Simulation summary

| Formula | Symmetry | Case | Theory | Result |
|---|---|---|---|---|
| BaS2 | C2/c | Cl on S's site, in the growth that favours it most | r2SCAN+rVV10 with HSE06 band edges | formation energy with Fermi level at valence band top (charge +1) 0.13 eV; formation energy with Fermi level at valence band top (charge 0) 1.56 eV; formation energy with Fermi level at valence band top (charge -1) 3.01 eV |
| monoclinic ordered Ta0.5Nb2.5Ru2 | C2/m | - | r²SCAN | reflectance (450 nm) 61 %; reflectance (550 nm) 63 %; reflectance (633 nm) 62 %; reflectance (650 nm) 62 % |